DFT results

At the HSE06 hybrid DFT level, Ba2GeTe4 (P21/m) shows a volume of the conventional unit cell of 542.6 Å³ and a number of formula units Z of 2.
According to HSE06 hybrid DFT, tetragonal Ag₈Ge (#139) has a unit cell volume (Z = 2) of 318.1 Å³.
According to DFT (PBEsol), hexagonal NaRu₃Si₂ (#191) has a unit cell volume (6 atoms) of 94.79 Å³ and a volume per atom of 15.80 Å³.
At the PET-OMat-S (machine-learned potential) level, orthorhombic HfTiRh₂Si₂ (#31) shows a unit-cell volume of 182.8 Å³ and a number of formula units Z of 2.
At the r2SCAN meta-GGA level, tetragonal Ba₂InO₃F (#129) shows a conventional cell volume (Z = 2) of 243.0 Å³ and a volume per atom of 17.36 Å³.
At the r2SCAN meta-GGA level, HgGaS2 (I4/mcm) (remark: doubtful: two programs disagree under PBEsol) shows a conventional cell volume of 362.5 Å³, a number of atoms in the cell of 16 and a volume per atom of 22.66 Å³.
At the r2SCAN+rVV10 level, orthorhombic RuIr₂O₇ (#20) shows a cell volume of 417.6 Å³ and a number of atoms in the cell of 40.
According to PET-MAD-S 1.6 (machine-learned potential), rhombohedral MgZn₄S₃Se₂ (#160) has a cell volume (hexagonal axes, 30 atoms) of 643.5 Å³.
At the DFT-LDA level, monoclinic InAlS₂ (#12) shows a unit cell volume of 379.6 Å³ and a number of atoms in the cell of 16.
At the DFT (PBEsol) level, monoclinic Na₂YBiTe₄ (#10) shows a cell volume V of 251.4 Å³ and a number of atoms in the cell of 8.
According to WC, trigonal Ag₂ZrP₂ (#164) has a cell volume of 90.36 Å³, a number of atoms in the cell of 5 and a volume per atom of 18.07 Å³.
At the DFT (PBEsol) level, orthorhombic Nb₃V₅Ni (#44) shows a unit-cell volume of 255.7 Å³ and a number of formula units Z of 2.
At the DFT (PBEsol) level, Rb2SnPbI6 (P4/mmm) shows a volume of the conventional unit cell (Z = 1) of 474.3 Å³ and a volume per atom of 47.43 Å³.
According to MACE-MPA-0 (machine-learned potential), tetragonal HfMn₄Al₈ (#139) has a unit-cell volume of 374.0 Å³ and a number of atoms in the cell of 26.
At the PET-MAD-S 1.6+D3(BJ) (machine-learned potential) level, trigonal Mg₃SSeTe (#156) shows a volume of the unit cell of 160.9 Å³ and a number of formula units Z of 1.
At the r2SCAN meta-GGA level, triclinic V₂O₅·3H₂O (#1) shows a unit cell volume (48 atoms) of 505.4 Å³.
According to DFT (PBEsol), wurtzite CdSe has a unit cell volume (4 atoms) of 112.5 Å³.
According to PET-OMAD-S (machine-learned potential), trigonal MgZnO₂ (#156) has a volume of the conventional unit cell of 47.43 Å³ and a number of atoms in the cell of 4.
At the PET-MAD-S 1.6+D3(BJ) (machine-learned potential) level, orthorhombic Sb₂Se₃ (#62) shows a unit cell volume (Z = 4) of 557.6 Å³.
According to MACE-MPA-0 (machine-learned potential), Ni4GeSi3 (R3) has a unit-cell volume (hexagonal axes) of 279.7 Å³ and a number of formula units Z of 3.
At the DFT (PBEsol) level, ZnGa2Se4 (Ama2) shows a unit cell volume of 663.1 Å³ and a number of atoms in the cell of 28.
According to vdW-DF2, tetragonal YOI (#129) has a unit cell volume (Z = 2) of 156.3 Å³.
According to DFT-LDA, cubic Cs₂NaAsBr₆ (#225) has a volume of the conventional unit cell (40 atoms) of 1250 Å³.
According to r2SCAN+D4, CdIn2SiO6 (R3) has a unit cell volume (hexagonal axes, Z = 3) of 340.8 Å³.
According to r2SCAN meta-GGA, CaPdAgGe2 (I-4m2) has a conventional cell volume (Z = 2) of 194.8 Å³.
According to r2SCAN meta-GGA, monoclinic Sc₆RhZn₃ (#11) has a cell volume (20 atoms) of 384.6 Å³.
According to r2SCAN meta-GGA, BaPtSi (P213) has a unit cell volume (Z = 4) of 297.5 Å³.
At the SCAN level, hexagonal SiC (#194) shows a unit cell volume of 33.15 Å³, a number of atoms in the cell of 4 and a volume per atom of 8.287 Å³.
At the r2SCAN meta-GGA level, ZnZr2WO8 (P-1) shows a cell volume V (24 atoms) of 274.6 Å³ and a volume per atom of 11.44 Å³.
According to DFT (PBEsol), orthorhombic ZrTaMo₄ (#65) has a conventional cell volume (12 atoms) of 198.0 Å³.
According to r2SCAN meta-GGA, monoclinic Pt₈Ag₁₄F (#10) has a volume of the conventional unit cell (23 atoms) of 374.4 Å³ and a volume per atom of 16.28 Å³.
At the DFT (PBE) level, orthorhombic BaSrHfTiO₆ (#47) shows a cell volume (10 atoms) of 135.4 Å³.